crystal & symmetry & method & result \\
\hline
Ca₅Si₃ & I4/mcm & PET-OMat-S (machine-learned potential) & unit cell volume (Z = 4) 864.3 Å³ \\
BiP & R3m & PET-OMAD-S (machine-learned potential) & unit cell volume (hexagonal axes) 149.4 Å³; number of formula units Z 3 \\
KNaSiF6 & P312 & HSE06 & cell volume 139.8 Å³; number of formula units Z 1 \\
HfGaAl₂ & P4/mmm & LDA & unit-cell volume (4 atoms) 64.37 Å³ \\
FeSi-type OsSi & - & GGA-PBEsol & volume of the unit cell 107.1 Å³; number of atoms in the cell 8; volume per atom 13.39 Å³ \\
ordered InP₀.₇₅As₀.₁₂₅Sb₀.₁₂₅ & Cm & MACE-MPA-0 (machine-learned potential) & volume of the conventional unit cell (32 atoms) 897.0 Å³ \\
Mg₆InSn & P6̄m2 & GGA-PBEsol & unit cell volume 176.7 Å³; number of atoms in the cell 8; volume per atom 22.08 Å³ \\
Zr₂TiGe₂ & P4/mbm & r²SCAN & unit cell volume 185.4 Å³; number of atoms in the cell 10 \\
SrSn₂P₂ & R3̄m & r2SCAN+rVV10 & cell volume (hexagonal axes) 386.1 Å³; number of atoms in the cell 15 \\
SrCuTeF & P4/nmm & LDA & unit cell volume (Z = 2) 153.1 Å³ \\
ordered In₀.₈Al₀.₂Sb₀.₄P₀.₆ & Cm & HSE03 & conventional cell volume 560.2 Å³; number of atoms in the cell 20; volume per atom 28.01 Å³ \\
Hf₂ZrAg & P4/mmm & LDA & volume of the conventional unit cell 78.27 Å³; number of atoms in the cell 4 \\
MgZn₅CdS₇ & Cm & r²SCAN & unit cell volume (Z = 2) 580.5 Å³; volume per atom 20.73 Å³ \\
RaFeF₆ & C2/m & r2SCAN+U & conventional cell volume (16 atoms) 237.1 Å³ \\
Mg₂CdZn₅O₈ & Cm & MACE-MPA-0 (machine-learned potential) & volume of the unit cell 411.2 Å³; number of formula units Z 2 \\
SrBe₂As₂ & I4/mmm & PET-MAD-S 1.6 (machine-learned potential) & conventional cell volume (10 atoms) 185.6 Å³; volume per atom 18.56 Å³ \\
ordered Ge₀.₅Si₀.₅C & R3m & r2SCAN+rVV10 & unit cell volume (hexagonal axes) 180.4 Å³; number of atoms in the cell 12; volume per atom 15.03 Å³ \\
double perovskite Cs₂CuSbCl₆ & - & r2SCAN+rVV10 & conventional cell volume (Z = 4) 1097 Å³; volume per atom 27.43 Å³ \\
Fe3IrCd & Cmcm & r²SCAN & unit-cell volume (80 atoms) 1175 Å³ \\
Ge₃Sn & C2/m & PET-OMat-S (machine-learned potential) & unit-cell volume 430.6 Å³; number of formula units Z 4 \\
AgBi(CO₃)₂ & R3̄ & r2SCAN+rVV10 & cell volume V (hexagonal axes) 384.6 Å³; number of atoms in the cell 30; volume per atom 12.82 Å³ \\
Hf7TiO16 & F-43m & GGA-PBEsol & unit cell volume 1033 Å³; number of formula units Z 4 \\
α-GeTe & - & r2SCAN+rVV10 & cell volume (hexagonal axes) 163.5 Å³; number of atoms in the cell 6 \\
BaHgGeSe₄ & Ama2 & r2SCAN+rVV10 & cell volume (28 atoms) 836.6 Å³; volume per atom 29.88 Å³ \\